Simulation summary

formula	space group	method	result
AcKO₃Rh	C2/m	r2SCAN meta-GGA	cell volume 402.2 Å³; number of atoms in the cell 24
BIn₅Sb₆	C222	DFT (PBEsol)	cell volume 749.0 Å³; number of formula units Z 2
B₂GaInN₄	Amm2	DFT (PBEsol)	cell volume 147.1 Å³; number of formula units Z 2
Sb₄Se₃Te₃	Cm	r2SCAN+D4	cell volume 607.0 Å³; number of formula units Z 2
B₂CrO₆Sc	R3̄	r2SCAN meta-GGA	cell volume (hexagonal axes, Z = 3) 279.9 Å³
AlRu₇	P6̄m2	DFT (PBEsol)	cell volume (8 atoms) 107.1 Å³
Ag₄GeSe₂SiTe₄	Cm	PET-OMAD-S (machine-learned potential)	cell volume 670.7 Å³; number of formula units Z 2
C₄NbW₃	Amm2	HSE12s+SOC	cell volume (16 atoms) 167.5 Å³
RbSrAs	P-6m2	r2SCAN+rVV10	cell volume (Z = 1) 125.5 Å³
Ge₇Pb	I4̄2m	GFN1-xTB (tight binding)	cell volume 417.3 Å³; number of atoms in the cell 16
HfSc₂Zn	P4/mmm	PET-MAD-S 1.6 (machine-learned potential)	cell volume (Z = 1) 84.02 Å³
NaNbO₆Sb₂	P4mm	DFT-LDA	cell volume (10 atoms) 139.8 Å³